With r²SCAN, we obtain for BaAl₂Si₂ (Pnma) a crystallographic density Dx of 3.51 g/cm3, a decomposition energy (negative if stable) of -88 meV atom⁻¹, an E_coh of 4.08 eV/atom and a N(EF) of 0.07 per eV per atom.

Calculations on CeNi2Bi2 (C2/m) with PBE yield a crystallographic density Dx of 10.13 g/cm3, a decomposition energy (negative if stable) of 123 meV atom⁻¹, an E_coh of 4.10 eV/atom and a N(EF) of 1.28 per eV per atom.

With r²SCAN, we obtain for wurtzite boron monophosphide a crystallographic density Dx of 2.981 g/cm3, a mean nearest-neighbour (NN) spacing of 1.957 Å, a lattice constant a of 3.188 Å, a cell parameter along the c axis of 5.290 Å and a smallest separation between any boron atom and another atom of 1.957 Å. Measurements on BP (sphalerite, F-43m) find a density of 2.97 g/cm³ (theoretical (X-ray) density).

Calculations on ZnAl2S4 (Fd-3m) with r2SCAN+rVV10 yield a crystallographic density Dx of 3.30 g/cm3, a decomposition energy (negative if stable) of -39 meV atom⁻¹ and an E_coh of 4.29 eV/atom. When it is measured, the density is 3.3 g/cm³ (spinel).

Calculations on NaIrGe (I4̄2m) with r²SCAN yield a crystallographic density Dx of 8.53 g/cm3, a decomposition energy (negative if stable) of -112 meV atom⁻¹, an E_coh of 4.36 eV/atom and a N(EF) of 0.34 per eV per atom.

Calculations on manganous acid (Cm) with r2SCAN+U yield a crystallographic density Dx of 3.52 g/cm3 and a decomposition energy (negative if stable) of 29 meV atom⁻¹. In experiments on MnO(OH)2 (amorphous), the density is 2.58 g/cm³.

With r2SCAN+D4, we obtain for tetragonal YOCl (P4/nmm) a crystallographic density Dx of 4.64 g/cm3.

Calculations on La2NiAs2 (Ibam) with PBE yield a crystallographic density Dx of 6.54 g/cm3, a decomposition energy (negative if stable) of 102 meV atom⁻¹, an E_coh of 5.00 eV/atom and a N(EF) of 0.24 per eV per atom.

Calculations on K₂NiP₂ (Cmcm) with r²SCAN yield a crystallographic density Dx of 2.71 g/cm3 and an E_coh of 3.21 eV/atom.

Calculations on ordered Zr₀.₅Ti₀.₅Al₃ (Fm3̄m) with r²SCAN yield a crystallographic density Dx of 3.83 g/cm3, a decomposition energy (negative if stable) of 43 meV atom⁻¹, an E_coh of 4.43 eV/atom and a N(EF) of 0.50 per eV per atom.

With r²SCAN, we obtain for VSbO4 (Cc) a crystallographic density Dx of 5.26 g/cm3 and an E_coh of 5.14 eV/atom. In the lab, VSbO4 (P42/mnm) shows a density of 5980 kg/m³, or 5.98 g/cm³.

With rev-vdW-DF2, we obtain for epsilon-hafnium(II) hydride a crystallographic density Dx of 11.58 g/cm3, a decomposition energy (negative if stable) of -54 meV atom⁻¹ and a N(EF) of 0.16 per eV per atom. When HfH2 (I4/mmm) is measured, the density is 11.36 g/cm³ (fct).